DFT (r2SCAN) run on Ce2PuSb2N2 [C2/m] finished: average Bader volume per Ce atom = 19.8 Å^3, average Bader volume per Pu atom = 20.3 Å^3, average Bader volume per Sb atom = 36.6 Å^3, average Bader volume per N atom = 14.1 Å^3
r2SCAN+U run on orthorhombic SrCdCo₂F₈ [Cmmm] finished: average Bader volume per Sr atom = 16.5 Å^3, average Bader volume per Cd atom = 14.3 Å^3, average Bader volume per Co atom = 10.0 Å^3, average Bader volume per F atom = 15.1 Å^3